DFT-HSE06 run on CsLiPtCl6 in P312, trigonal finished: calculated minimum direct band gap = 3.53 eV, bandgap calculated with spin–orbit coupling (SOC) = 3.41 eV, calculated lowest direct energy gap with spin–orbit effects = 3.41 eV
r2SCAN+rVV10 run on BaHgCdBr6 in P312, trigonal finished: calculated minimum direct band gap = 2.79 eV, bandgap calculated with spin–orbit coupling (SOC) = 2.57 eV
DFT-HSE06 run on Rb2CePmS4 in P2/m, monoclinic (remark: 4f levels left out) finished: calculated minimum direct band gap = 2.87 eV
DFT-HSE06 run on MnSc2Se4 in Fd-3m finished: calculated minimum direct band gap = 1.89 eV